First-principles data

Compound & Functional & Unit cell volume (hexagonal axes) [Å³] & Number of atoms in the cell \\
\hline
calcite-type AlBO3 & r²SCAN+D4 & 235.8 & 30 \\